First-principles data

HSE06 gives a chlorine substitutional on sulfur in tetragonal LaPS4 (No. 142) (at (x, y, z) = (0.1, 0.11, 0.0), Wyckoff 32g) (remark: further charges may be stable) a (+/-) CTL above the VBM of 2.03 eV and a (+/-) CTL below the CBM of 1.50 eV.
MACE-MPA-0 (machine-learned potential) predicts that tetragonal MnFe2Ni (No. 123) (+0.8% equibiaxial strain in (001)) has an elastic strain energy of 1.210 meV atom⁻¹ and an average in-plane stress (tensile positive) of 2.137 GPa.
r2SCAN+rVV10 gives triclinic C10H15Cl (No. 2) an electron effective mass me* at 8° to [10−1] of 0.70 mₑ, a conduction-band effective mass 10° off the ac-plane normal of 0.92 mₑ and an electron effective mass me* at 27° to [1−11] of 1.6 mₑ.
r2SCAN gives orthorhombic Ba3Sr7Ca2 (No. 65) an average Bader volume of Ba of 50.0 Å^3, an average Bader volume of Sr of 57.1 Å^3 and an average Bader volume of Ca of 71.2 Å^3.
r2SCAN+U+rVV10 shifted to the HSE06 gap predicts that rhombohedral CdMnCl6 (No. 166) has a refractive index in the long-wavelength limit of 1.84, a high-frequency dielectric constant ε∞ of 3.38, a n(589 nm) of 2.10, a long-wavelength birefringence of 0.033, a birefringence at a wavelength of 589 nm of 0.060 and an E_onset (direct absorption, α = 1/μm) of 2.31 eV.
r2SCAN gives LaPd2As2 (I4/mmm) an average Bader charge of La of 1.62 e, an average Bader charge of Pd of -0.35 e and an average Bader charge of As of -0.46 e.
r2SCAN+rVV10 predicts that rhombohedral NaLuPo2 (No. 166) has a ΔE_hull of 0.0 meV atom⁻¹, a cohesive energy per atom of 3.85 eV/atom, a D_calc of 7.91 g/cm3 and a formation energy E_f calculated with spin–orbit coupling (SOC) of -1.087 eV/atom.
r2SCAN predicts that tetragonal La2Be2GeO7 (No. 113) has a highest polar longitudinal optical phonon frequency of 992 cm⁻¹.